Crystal  Space group  Theory  Result
Sr18NiTi6Si2O36  Fmmm  r2SCAN  unit-cell volume 3324 Å³; number of atoms in the cell 252
vacancy-ordered double perovskite rubidium hexachlorozirconate  Fm$\bar{3}$m  r²SCAN+rVV10  unit cell volume 1016 Å³; number of atoms in the cell 36
Ba$_{2}$CaOsO$_{6}$  Fm$\bar{3}$m  r2SCAN  unit cell volume (Z = 4) 585.2 Å³
GaBNP  P3m1  MACE-MPA-0 (machine-learned potential)  unit cell volume (Z = 1) 48.67 Å³